compound & space group & case & theory & remark & result & experiment \\
\hline
MgHf2O5 & Cmcm & hafnium-site vacancy (VHf) & r2SCAN with HSE06 band edges & - & (3-/4-) level relative to the valence band maximum 4.03 eV; (3-/4-) level's depth below the conduction band minimum 2.42 eV & - \\
Mn6Ge2CN & P-4m2 & - & r²SCAN & - & N_3d(EF) of Mn in states/(eV·Mn atom) 0.39; N_4s(EF) of Ge in states/(eV·Ge atom) 0.030; N_4p(EF) of Ge in states/(eV·Ge atom) 0.30; N_2p(EF) of C in states/(eV·C atom) 0.14; N_2p(EF) of N in states/(eV·N atom) 0.11 & - \\
BiI3(0001) (R-3)/Ag2ZnSiS4(010) (Pc) & - & - & r2SCAN+rVV10 & - & work of separation (WoS) 0.227 J m⁻²; minimum distance across the interface d_min 3.17 Å; interface dipole -0.300 eV & - \\
Zr2VPdN & P4/mmm & - & GGA-PBEsol & - & mean density of states in a window of roughly ±0.4 eV centred on EF 0.855 states/eV per atom & - \\
Bi2MgO5 & Pbca & magnesium-site vacancy (VMg) & r2SCAN with HSE06 band edges & further charges may be stable & no-phonon line energy for hole trapping by the defect in charge state +2 0.96 eV; classical hole capture barrier (q = +2) 0.05 eV & - \\
B1 magnesium oxide & - & - & SCAN & - & K0 175 GPa & bulk modulus 163 GPa (periclase) \\
bismuth(III) sulfide (Bi2S3) & C2/m & - & r2SCAN+rVV10 & - & formation energy from the elements -0.42 eV per atom & Bi2S3 (bismuthinite, Pnma): formation enthalpy -143.1 kJ/mol \\
HfRu3Ga2 & P-3m1 & (0001) surface, ending in Ru over Ga and, on the other side, ending in Ga over Ru & r²SCAN & - & mean surface energy γ 2.57 J m⁻²; average isotropic surface stress (positive = tensile) 2.2 N/m & - \\